First-principles data

| Crystal | Symmetry | Case | Method | Result |
|---|---|---|---|---|
| K3Na12I5F10 | P4/mmm | - | r2SCAN | ΔEf -2.5 eV atom⁻¹ |
| B4 Co1 Sc1 Ta2 | Immm | - | r2SCAN | net magnetic moment μ 0.0 μB/atom |
| Nowotny–Juza lithium zinc arsenide | - | -3% (001) biaxial strain, out-of-plane dimension fixed | PBEsol | ΔE vs. the undeformed cell 15.31 meV per atom; direction-averaged in-plane stress σip (positive for tension) -5.033 GPa |
| Al3 Au1 Pt1 | P3m1 | - | r2SCAN+rVV10 | calculated density 9.50 g/cm3; E_hull (compound itself excluded from the hull) 33 meV per atom; cohesive energy per atom 4.94 eV atom⁻¹; DOS at the Fermi level 0.18 per eV per atom |
| B1 Bi1 Mg1 Pd6 | P42/mmc | - | r2SCAN | volume 15 Å³/atom |
| antimony sulfide (Sb2S3) | C2/m | atomically thin sheet, 2-layer stack | SevenNet-0+D3(BJ) (machine-learned potential) | cleavage energy Ecl 0.4 J/m² |
| CaHI | P4/nmm | - | strained cells' stresses (r2SCAN+rVV10) | longitudinal (P-wave) modulus fed into AMSET 48 GPa |
| PbZnS2 | P-4m2 | - | GLLB-SC | reciprocal of the direction-averaged inverse hole effective mass 0.639 m₀ |